Computed values

a R-3c Al2O3(0001)/ML InSe junction was studied in r2SCAN+rVV10 (remark: this method missed its lab check), where its static relative permittivity of the film normal to the interface equals 11.3.